DFT results

r2SCAN with spin–orbit coupling run on montebrasite (LiAl(PO4)(OH)), conduction electrons finished: Seebeck coefficient at 300 K (doping 1e+18 per cm³) = -408 μV/K, Seebeck coefficient at 300 K (doping 1e+19 per cm³) = -217 μV/K, Seebeck coefficient at 300 K (doping 1e+20 per cm³) = -70 μV/K
HSE06 with spin–orbit coupling run on CaBiO(CO3)F (Pcca), conduction electrons finished: Seebeck coefficient at 300 K (doping 1e+18 per cm³) = -485 μV/K, Seebeck coefficient at 300 K (doping 1e+19 per cm³) = -288 μV/K, Seebeck coefficient at 300 K (doping 1e+20 per cm³) = -102 μV/K, Seebeck coefficient at 300 K (doping 1e+21 per cm³) = -24 μV/K
r2SCAN with spin–orbit coupling run on La2Be2O5 (C2/c), p-type conduction finished: Seebeck coefficient at 300 K (doping 1e+18 per cm³) = 604 μV/K, Seebeck coefficient at 300 K (doping 1e+19 per cm³) = 408 μV/K, Seebeck coefficient at 300 K (doping 1e+20 per cm³) = 223 μV/K, Seebeck coefficient at 300 K (doping 1e+21 per cm³) = 89 μV/K
r2SCAN with spin–orbit coupling run on Hg2CdSe3 (Cc), p-type conduction (remark: The undoped crystal's own electrons and holes change the coefficient by 10 μV/K or more up to 10¹⁹ per cm³ at 300 K, up to 10²⁰ at 600 K and up to 10²⁰ at 900 K, and the second set's often at heavier doping and lower temperature too. Those values, of which some even have their sign reversed, hang on the gap, and on giving electrons and holes the same relaxation time. r2SCAN can close a real gap) finished: Seebeck coefficient at 300 K (doping 1e+18 per cm³) = -47 μV/K, Seebeck coefficient at 300 K (doping 1e+19 per cm³) = 150 μV/K, Seebeck coefficient at 300 K (doping 1e+20 per cm³) = 125 μV/K, Seebeck coefficient at 300 K (doping 1e+21 per cm³) = 51 μV/K
HSE06 with spin–orbit coupling run on Sr2ZnPN (P21/m), electrons finished: Seebeck coefficient at 300 K (doping 1e+18 per cm³) = -591 μV/K, Seebeck coefficient at 300 K (doping 1e+19 per cm³) = -393 μV/K, Seebeck coefficient at 300 K (doping 1e+20 per cm³) = -202 μV/K, Seebeck coefficient at 300 K (doping 1e+21 per cm³) = -54 μV/K
r2SCAN with spin–orbit coupling run on Ca3Pb (Pm-3m), p-type conduction (remark: The undoped crystal's own electrons and holes change the coefficient by 10 μV/K or more up to 10²⁰ per cm³ at 300 K, up to 10²¹ at 600 K and up to 10²¹ at 900 K, and the second set's often at heavier doping and lower temperature too. Those values, of which some even have their sign reversed, hang on the overlap, and on giving electrons and holes the same relaxation time. r2SCAN can close a real gap. HSE06 gives these bands no gap) finished: Seebeck coefficient at 300 K (doping 1e+18 per cm³) = -15 μV/K, Seebeck coefficient at 300 K (doping 1e+19 per cm³) = -14 μV/K, Seebeck coefficient at 300 K (doping 1e+20 per cm³) = -9 μV/K, Seebeck coefficient at 300 K (doping 1e+21 per cm³) = 61 μV/K
r2SCAN with spin–orbit coupling run on NaHgCl3 (Pnma), p-type conduction finished: Seebeck coefficient at 300 K (doping 1e+18 per cm³) = 651 μV/K, Seebeck coefficient at 300 K (doping 1e+19 per cm³) = 452 μV/K, Seebeck coefficient at 300 K (doping 1e+20 per cm³) = 254 μV/K, Seebeck coefficient at 300 K (doping 1e+21 per cm³) = 65 μV/K
HSE06 with spin–orbit coupling run on SrAgScSe3 (P2_1/m), p-type conduction finished: Seebeck coefficient at 300 K (doping 1e+18 per cm³) = 458 μV/K, Seebeck coefficient at 300 K (doping 1e+19 per cm³) = 265 μV/K, Seebeck coefficient at 300 K (doping 1e+20 per cm³) = 108 μV/K, Seebeck coefficient at 300 K (doping 1e+21 per cm³) = 19 μV/K
HSE06 with spin–orbit coupling run on Cu2Al2Te3Se (C2), conduction electrons finished: Seebeck coefficient at 300 K (doping 1e+18 per cm³) = -285 μV/K, Seebeck coefficient at 300 K (doping 1e+19 per cm³) = -117 μV/K, Seebeck coefficient at 300 K (doping 1e+20 per cm³) = -65 μV/K
r2SCAN with spin–orbit coupling run on Ba2TaO3N (Cmcm), p-type conduction finished: Seebeck coefficient at 300 K (doping 1e+18 per cm³) = 529 μV/K, Seebeck coefficient at 300 K (doping 1e+19 per cm³) = 331 μV/K, Seebeck coefficient at 300 K (doping 1e+20 per cm³) = 136 μV/K, Seebeck coefficient at 300 K (doping 1e+21 per cm³) = 20 μV/K
HSE06 with spin–orbit coupling run on AlSiO3 (P-31m), holes finished: Seebeck coefficient at 300 K (doping 1e+18 per cm³) = 510 μV/K, Seebeck coefficient at 300 K (doping 1e+19 per cm³) = 314 μV/K, Seebeck coefficient at 300 K (doping 1e+20 per cm³) = 139 μV/K, Seebeck coefficient at 300 K (doping 1e+21 per cm³) = 48 μV/K
r2SCAN with spin–orbit coupling run on CaCdGe (P-62m), conduction electrons (remark: The undoped crystal's own electrons and holes change the coefficient by 10 μV/K or more up to 10²⁰ per cm³ at 300 K, up to 10²⁰ at 600 K and up to 10²⁰ at 900 K, and the second set's often at heavier doping and lower temperature too. Those values hang on the overlap, and on giving electrons and holes the same relaxation time. r2SCAN can close a real gap. HSE06 gives these bands no gap) finished: Seebeck coefficient at 300 K (doping 1e+18 per cm³) = -22 μV/K, Seebeck coefficient at 300 K (doping 1e+19 per cm³) = -25 μV/K, Seebeck coefficient at 300 K (doping 1e+20 per cm³) = -64 μV/K, Seebeck coefficient at 300 K (doping 1e+21 per cm³) = -50 μV/K
r2SCAN with spin–orbit coupling run on KYO2 (R-3m), conduction electrons finished: Seebeck coefficient at 300 K (doping 1e+18 per cm³) = -550 μV/K, Seebeck coefficient at 300 K (doping 1e+19 per cm³) = -353 μV/K, Seebeck coefficient at 300 K (doping 1e+20 per cm³) = -168 μV/K, Seebeck coefficient at 300 K (doping 1e+21 per cm³) = -47 μV/K
r2SCAN with spin–orbit coupling run on CuAuGa2S4 (I-4), conduction electrons (remark: The undoped crystal's own electrons and holes change the coefficient by 10 μV/K or more up to 10¹⁸ per cm³ at 900 K, and the second set's often at heavier doping and lower temperature too. Those values hang on the gap, and on giving electrons and holes the same relaxation time. r2SCAN usually makes a gap too narrow. HSE06 gives these bands a gap of 1.59 eV) finished: Seebeck coefficient at 300 K (doping 1e+18 per cm³) = -242 μV/K, Seebeck coefficient at 300 K (doping 1e+19 per cm³) = -89 μV/K, Seebeck coefficient at 300 K (doping 1e+20 per cm³) = -26 μV/K
HSE06 with spin–orbit coupling run on 3C-SiC, conduction electrons finished: Seebeck coefficient at 300 K (doping 1e+18 per cm³) = -439 μV/K, Seebeck coefficient at 300 K (doping 1e+19 per cm³) = -246 μV/K, Seebeck coefficient at 300 K (doping 1e+20 per cm³) = -87 μV/K
HSE06 with spin–orbit coupling run on Cu2CdGeTe3Se (Cm), p-type conduction finished: Seebeck coefficient at 300 K (doping 1e+18 per cm³) = 398 μV/K, Seebeck coefficient at 300 K (doping 1e+19 per cm³) = 214 μV/K, Seebeck coefficient at 300 K (doping 1e+20 per cm³) = 89 μV/K, Seebeck coefficient at 300 K (doping 1e+21 per cm³) = 31 μV/K
r2SCAN with spin–orbit coupling run on IrSF (P3m1), p-type conduction (remark: The undoped crystal's own electrons and holes change the coefficient by 10 μV/K or more up to 10¹⁸ per cm³ at 900 K, and the second set's often at heavier doping and lower temperature too. Those values hang on the gap, and on giving electrons and holes the same relaxation time. r2SCAN usually makes a gap too narrow. HSE06 gives these bands a gap of 1.90 eV) finished: Seebeck coefficient at 300 K (doping 1e+18 per cm³) = 540 μV/K, Seebeck coefficient at 300 K (doping 1e+19 per cm³) = 343 μV/K, Seebeck coefficient at 300 K (doping 1e+20 per cm³) = 154 μV/K, Seebeck coefficient at 300 K (doping 1e+21 per cm³) = 49 μV/K
r2SCAN with spin–orbit coupling run on Ga2SiSe (I-42d), conduction electrons finished: Seebeck coefficient at 300 K (doping 1e+18 per cm³) = -452 μV/K, Seebeck coefficient at 300 K (doping 1e+19 per cm³) = -262 μV/K, Seebeck coefficient at 300 K (doping 1e+20 per cm³) = -112 μV/K, Seebeck coefficient at 300 K (doping 1e+21 per cm³) = -45 μV/K
r2SCAN with spin–orbit coupling run on BaMo3O10 (P2_1/c), conduction electrons finished: Seebeck coefficient at 300 K (doping 1e+18 per cm³) = -633 μV/K, Seebeck coefficient at 300 K (doping 1e+19 per cm³) = -435 μV/K, Seebeck coefficient at 300 K (doping 1e+20 per cm³) = -244 μV/K, Seebeck coefficient at 300 K (doping 1e+21 per cm³) = -75 μV/K
r2SCAN with spin–orbit coupling run on SrGa4O7 (Pmn2_1), conduction electrons finished: Seebeck coefficient at 300 K (doping 1e+18 per cm³) = -361 μV/K, Seebeck coefficient at 300 K (doping 1e+19 per cm³) = -175 μV/K, Seebeck coefficient at 300 K (doping 1e+20 per cm³) = -51 μV/K
HSE06 with spin–orbit coupling run on CaRhF5 (C2/c), p-type conduction (remark: The holes are so heavy that they may hop rather than move in bands, which the calculation assumes) finished: Seebeck coefficient at 300 K (doping 1e+18 per cm³) = 774 μV/K, Seebeck coefficient at 300 K (doping 1e+19 per cm³) = 576 μV/K, Seebeck coefficient at 300 K (doping 1e+20 per cm³) = 377 μV/K, Seebeck coefficient at 300 K (doping 1e+21 per cm³) = 177 μV/K
HSE06 with spin–orbit coupling run on HfZr2Pd4Sb4 (I-42m), electrons finished: Seebeck coefficient at 300 K (doping 1e+18 per cm³) = -356 μV/K, Seebeck coefficient at 300 K (doping 1e+19 per cm³) = -175 μV/K, Seebeck coefficient at 300 K (doping 1e+20 per cm³) = -104 μV/K, Seebeck coefficient at 300 K (doping 1e+21 per cm³) = -50 μV/K
r2SCAN with spin–orbit coupling run on SrSc2O4 (Pnma), p-type conduction finished: Seebeck coefficient at 300 K (doping 1e+18 per cm³) = 675 μV/K, Seebeck coefficient at 300 K (doping 1e+19 per cm³) = 477 μV/K, Seebeck coefficient at 300 K (doping 1e+20 per cm³) = 283 μV/K, Seebeck coefficient at 300 K (doping 1e+21 per cm³) = 110 μV/K
HSE06 with spin–orbit coupling run on AgAl3As2Te2 (P-4m2), electrons finished: Seebeck coefficient at 300 K (doping 1e+18 per cm³) = -435 μV/K, Seebeck coefficient at 300 K (doping 1e+19 per cm³) = -239 μV/K, Seebeck coefficient at 300 K (doping 1e+20 per cm³) = -66 μV/K, Seebeck coefficient at 300 K (doping 1e+21 per cm³) = -41 μV/K